Q: What does r²SCAN+rVV10 give for BaSrAsH [P63mc]?
A: The distance to the next valence band is 0.01 eV.

Task: estimate the r²SCAN+rVV10 result for RbTlIn₂Br₄ [P2/m].
Answer: distance to the next valence band 0.56 eV

Task: estimate the r²SCAN+rVV10 result for C₁₄H₃₆Cd₂Cl₈N₆ [P1̄].
Answer: distance to the next valence band 0.02 eV

Q: What does r²SCAN+rVV10 give for C₁₃H₁₅N₃O₂ [P1̄]?
A: The distance to the next valence band is 0.11 eV.